{"compound": "SnPd4Mg2Si", "space_group": "P4/mmm, tetragonal", "method": "DFT-r2SCAN", "volume of the unit cell [Å³]": 124.4, "number of formula units Z": 1, "volume per atom [Å³]": 15.55}
{"compound": "LuNaAs2O6", "space_group": "R3, rhombohedral", "method": "SevenNet-l3i5 (machine-learned potential)", "cell volume (hexagonal axes) [Å³]": 414.9, "number of atoms in the cell": 30}
{"compound": "GaScN2", "space_group": "R3m, rhombohedral", "method": "DFT-PBE", "unit cell volume (hexagonal axes) [Å³]": 160.6, "number of formula units Z": 3}
{"compound": "zircon-type VYO4", "method": "DFT (LDA)", "unit cell volume (24 atoms) [Å³]": 307.0}
{"compound": "Np2PaLi3Te6", "space_group": "C2/m, monoclinic", "method": "r2SCAN+rVV10", "conventional cell volume [Å³]": 707.5, "number of formula units Z": 2}
{"compound": "GaAl3BAs5", "space_group": "R3m, rhombohedral", "method": "PET-OMat-S (machine-learned potential)", "unit-cell volume (hexagonal axes) [Å³]": 651.7, "number of formula units Z": 3, "volume per atom [Å³]": 21.72}
{"compound": "NaInO", "space_group": "P4/mmm, tetragonal", "method": "DFT-PBEsol", "cell volume (3 atoms) [Å³]": 49.63}
{"compound": "Ta4Ti", "space_group": "C2/m, monoclinic", "method": "DFT-r2SCAN", "unit cell volume (10 atoms) [Å³]": 178.5}
{"compound": "SrKSb", "space_group": "P6_3/mmc, hexagonal", "method": "optB86b-vdW", "unit cell volume (6 atoms) [Å³]": 205.8}
{"compound": "Zn3HgSeTe3", "space_group": "Pmm2, orthorhombic", "method": "DFT-HSE06", "volume of the unit cell [Å³]": 231.0, "number of formula units Z": 1, "volume per atom [Å³]": 28.87}
{"compound": "AgYbGe", "space_group": "P-62m, hexagonal", "method": "DFT-HSE06", "unit cell volume (Z = 3) [Å³]": 194.4}
{"compound": "ThPb2F8", "space_group": "P4/mmm, tetragonal", "method": "DFT-HSE06", "unit cell volume [Å³]": 217.4, "number of formula units Z": 1, "volume per atom [Å³]": 19.76}
{"compound": "Bi25O38", "space_group": "P1, triclinic", "method": "DFT-r2SCAN", "volume of the unit cell (Z = 1) [Å³]": 1099}
{"compound": "CdAu2GeTe4", "space_group": "Fmm2, orthorhombic", "method": "DFT-r2SCAN", "conventional cell volume (Z = 4) [Å³]": 1012}
{"compound": "Lu5CSe4", "space_group": "I4/m", "method": "DFT-PBEsol", "cell volume [Å³]": 403.2, "number of formula units Z": 2}
{"compound": "CrBa2O4", "space_group": "Pnma, orthorhombic", "method": "PBE+U", "unit cell volume [Å³]": 491.1, "number of formula units Z": 4}
{"compound": "AlSc3O6", "space_group": "R3, rhombohedral", "method": "DFT (LDA)", "unit cell volume (hexagonal axes, 30 atoms) [Å³]": 312.0}
{"compound": "FrH", "space_group": "Pm-3m, cubic", "method": "r2SCAN+rVV10", "conventional cell volume [Å³]": 58.58, "number of atoms in the cell": 2}
{"compound": "calcite CaCO3", "space_group": "R-3c", "method": "DFT (LDA)", "cell volume (hexagonal axes) [Å³]": 353.3, "number of formula units Z": 6}
{"compound": "Zr5NbC5", "space_group": "C2/m", "method": "DFT-r2SCAN", "cell volume V (Z = 2) [Å³]": 304.3}
{"compound": "KTlGeCl6", "space_group": "F-43m", "method": "vdW-DF", "volume of the unit cell [Å³]": 1001, "number of atoms in the cell": 36}
{"compound": "CaMg2PdPt", "space_group": "Cmcm", "method": "PET-OMat-S (machine-learned potential)", "conventional cell volume [Å³]": 423.0, "number of atoms in the cell": 20}
{"compound": "SnGe5", "space_group": "P21/m", "method": "PET-OMAD-S (machine-learned potential)", "unit cell volume [Å³]": 296.0, "number of formula units Z": 2}
{"compound": "Mn", "space_group": "Fm-3m", "method": "DFT-PBEsol", "conventional cell volume (4 atoms) [Å³]": 41.42}
{"compound": "LaBiMn2O6", "space_group": "Imm2", "method": "DFT-PBE", "conventional cell volume [Å³]": 244.0, "number of formula units Z": 2}
{"compound": "CsFeI3", "space_group": "P63/mmc", "method": "r2SCAN+rVV10", "volume of the unit cell (10 atoms) [Å³]": 379.3, "volume per atom [Å³]": 37.93}
{"compound": "Rb3PtP2", "space_group": "C2/c", "method": "r2SCAN+rVV10", "volume of the unit cell (24 atoms) [Å³]": 745.9}
{"compound": "cubic Co3O4", "method": "DFT-PBE", "remark": "not the ground state", "unit cell volume [Å³]": 535.5, "number of atoms in the cell": 56}
{"compound": "Bi2In2Te5", "space_group": "P-3m1, trigonal", "method": "rVV10", "cell volume (9 atoms) [Å³]": 307.9}
{"compound": "Zn3Cd2S5", "space_group": "R3m, rhombohedral", "method": "PET-MAD-S 1.6+D3(BJ) (machine-learned potential)", "conventional cell volume (hexagonal axes) [Å³]": 643.3, "number of formula units Z": 3}
{"compound": "InSr5Se6", "space_group": "C2/m, monoclinic", "method": "r2SCAN+rVV10", "unit-cell volume [Å³]": 713.5, "number of atoms in the cell": 24, "volume per atom [Å³]": 29.73}
{"compound": "O3-RhNaO2", "method": "DFT-PBE", "unit cell volume (hexagonal axes) [Å³]": 133.9, "number of formula units Z": 3}